Simulation summary

formula; symmetry; method; volume per atom [A^3/atom]
rhombohedral Y₆Al₇; R3̄m; r2SCAN; 22
hexagonal CaNiZn₄; P6̄m2; optPBE-vdW; 17